First-principles data

| Compound | Space group | Case | Theory | Remark | Result |
|---|---|---|---|---|---|
| VNbGe2 | P-6m2 | at 5 GPa | GGA-PBEsol | doubtful | extinction coefficient at 589 nm 2.151 |
| Ba₂BiCoO₆ | I4/mmm | - | r2SCAN+U | - | bulk over shear modulus 1.57; longitudinal sound speed 5.41 km/s; transverse sound speed 3.18 km/s; mean sound speed 3.52 km/s; Debye temperature 433 K; minimum lattice thermal conductivity 1.1 W/(m K) |
| ScCoIrSn | F4̄3m | - | r²SCAN | - | elastic constant (C11) 229 GPa; elastic constant (C12) 128 GPa; elastic constant (C44) 98.5 GPa |
| LaMn₂GeN | Cmcm | - | r2SCAN+DMFT at 600 K with a fixed double counting, paramagnetic | - | paramagnet's gap by DMFT 0.0 eV; largest instantaneous local moment along one axis by DMFT 3.39 μB; paramagnet's largest lasting local moment along one axis by DMFT 3.09 μB |
| La₅Rh₂Au₅ | C2/m | - | r²SCAN | - | electrons per atom (filled shells, La 5d) 2.1; band centre from the Fermi level (filled shells, La 5d) -2.53 eV; electrons per atom (filled shells, La 4f) 0.2; band centre from the Fermi level (filled shells, La 4f) -2.26 eV; electrons per atom (filled shells, Rh 4d) 8.4; band centre from the Fermi level (filled shells, Rh 4d) -2.11 eV |
| BaMgBiF | P4/nmm | interstitial H | HSE06 | - | transition level above valence band (+1/-1) 0.44 eV; transition level below conduction band (+1/-1) 1.06 eV |
| Yb₂MgOsO₆ | R3̄ | - | HSE06 | - | calculated least direct gap 0.89 eV |
| B2 TiRu | Pm3̄m | - | r2SCAN + SOC | The undoped crystal's own electrons and holes change the coefficient by 10 μV/K or more up to 10²¹ per cm³ at 300 K, up to 10²¹ at 600 K and up to 10²¹ at 900 K, and the second set's often at heavier doping and lower temperature too. Those values hang on the overlap, and on giving electrons and holes the same relaxation time. HSE06 gives these bands no gap | undoped Seebeck coefficient (300 K) 3 μV/K; undoped Seebeck coefficient (600 K) 7 μV/K; undoped Seebeck coefficient (900 K) 10 μV/K |
| SrY₃Zn₄ | P4/mmm | Ba substitutional on Sr, 1-in-4 replacement | HISS | - | density of states within about 0.4 eV of the Fermi level 0.560 states/eV per atom |
| trigonal HfS₂(0001)/triclinic In₄Sn₃O₁₂(011̄) interface | - | - | r2SCAN+rVV10 with HSE06 band edges | - | valence offset (film less substrate) 0.92 eV; conduction offset (film less substrate) -0.02 eV |
| amorphous SnO2 | - | Si on Sn's site, mean over sites | HSE06 | this method missed its lab check; a learned potential made the glass; often inside a band | vertical level above valence band (charge +1 to 0) 2.49 eV; vertical level below conduction band (charge +1 to 0) -0.20 eV |
| HfZr₂Co₂ | P4/mbm | - | r²SCAN | - | field gradient Vzz (Hf) 22.1 ×10²¹ V/m²; field gradient's asymmetry (Hf) 0.00; quadrupole coupling size (Hf) 1804 MHz; highest NQR line (Hf) 387 MHz; field gradient Vzz (Zr) -4.64 ×10²¹ V/m²; field gradient's asymmetry (Zr) 0.89 |
| wurtzite-derived Zn₂PN₃ (100) surface | - | - | r2SCAN+rVV10 | - | surface ionization energy 5.4 eV |
| SrSb₂Te₄ | P3₁21 | - | r2SCAN+rVV10 | - | calculated least direct gap 1.31 eV |
| RbVP₂S₇ (001) surface | C2 | outermost layer half a plane of Rb, subsurface S, from the bulk band edges | r2SCAN+rVV10 | - | surface electron affinity 3.4 eV |
| CaScGe | P4/nmm | - | r²SCAN | - | states at the Fermi level per eV per atom of its element (Ca 3d) 0.081; states at the Fermi level per eV per atom of its element (Sc 3d) 0.26; states at the Fermi level per eV per atom of its element (Ge 4s) 0.00; states at the Fermi level per eV per atom of its element (Ge 4p) 0.036 |